Calculated properties

tetragonal La2O2Te (No. 139)
functional: optB88-vdW
conventional cell volume: 223.4 Å³
number of formula units Z: 2

rhombohedral PbNiO3 (No. 148)
functional: r²SCAN
conventional cell volume (hexagonal axes, 30 atoms): 458.1 Å³

orthorhombic HfGe (No. 63)
functional: r²SCAN
conventional cell volume (8 atoms): 144.5 Å³
volume per atom: 18.06 Å³

TiRhPd2 (P4/mmm)
functional: r²SCAN
conventional cell volume (Z = 1): 57.84 Å³

trigonal AlSc2Ga3N6 (No. 157)
functional: PBEsol
conventional cell volume: 145.1 Å³
number of atoms in the cell: 12

In2GaAsSb2 (Cm)
functional: PBEsol
conventional cell volume (Z = 2): 364.1 Å³

cubic Ir7Mg4Ge6 (No. 229)
functional: r²SCAN
conventional cell volume (34 atoms): 530.1 Å³

tetragonal Rb5PBr2 (No. 123)
functional: PET-MAD-S 1.6 (machine-learned potential)
conventional cell volume: 477.1 Å³
number of atoms in the cell: 8
volume per atom: 59.63 Å³

hexagonal Ga2Pd2VTi (No. 194)
functional: r²SCAN
conventional cell volume (Z = 2): 182.8 Å³

NaSbSe2 (Fd-3m)
functional: PBE
conventional cell volume: 1680 Å³
number of formula units Z: 16

orthorhombic Sn2Eu4Si3Ge (No. 38)
functional: PBE+U
conventional cell volume: 520.6 Å³
number of formula units Z: 2

orthorhombic ZrLu2CaN4 (No. 65)
functional: r²SCAN
conventional cell volume: 212.3 Å³
number of formula units Z: 2